First-principles data

[PBEsol, with HSE06's band energies] chalcopyrite CuBS2, carriers: holes: hole mobility from full matrix elements, along the best axis = 420 cm²/(V s), hole mobility in the basal plane, where the crystal is tetragonal, trigonal or hexagonal = 310 cm²/(V s), hole mobility along c, where the crystal is tetragonal, trigonal or hexagonal = 420 cm²/(V s), weighted hole mobility, the mobility times the density-of-states mass to the power 3/2 = 240 cm²/(V s), momentum relaxation time of holes = 170 fs, size of the Seebeck coefficient with 10¹⁸ holes per cm³, by that model = 420 μV/K